Simulation summary

Calculations on Sc8Cu2Au [C2/m] with r2SCAN (remark: metallic, and in good metals electrons carry most of the heat) yield a ratio of bulk to shear moduli (K/G) of 2.09, a longitudinal elastic wave velocity (v_l) of 4.80 km s⁻¹, a transverse acoustic velocity of 2.60 km s⁻¹, an average sound speed v_avg of 2.90 km s⁻¹, a T_D of 312 K and an amorphous limit of the lattice thermal conductivity of 0.73 W/m-K.
Calculations on GeSi2H [P-3m1] with r²SCAN+rVV10 shifted to the HSE06 gap yield a RI (long-wavelength limit) of 2.99, a high-frequency relative permittivity of 8.92, a n at 589 nm of 3.30, a Δn (long-wavelength limit) of 0.340, a double refraction for 589 nm light of 0.462 and a photon energy at which the direct absorption coefficient reaches 1 μm⁻¹ of 1.46 eV.
Calculations on PdNO2Br6 [Cmmm] (at 1.5 GPa) with HSE06+D3(BJ) yield an average volume per atom of 23.6 Å³/atom.
As measured, La5B4N9 (orthorhombic) has a density of 6 g/cm³ (single crystal, X-ray density). Calculations on La5B4N9 [Pbcm] with r2SCAN yield an energy above hull (E_hull) of 3 meV/atom, a cohesive energy (E_coh) of 6.43 eV/atom and a ρ_calc of 6.01 g cm⁻³.